SevenNet-0 (machine-learned potential) run on MgZnSe₂ (space group #156) finished: cell volume = 202.6 Å³, number of formula units Z = 2, volume per atom = 25.33 Å³
DFT-PBE run on Ba₂Sr₂MoRuO₈ (space group #38) finished: cell volume (Z = 2) = 416.0 Å³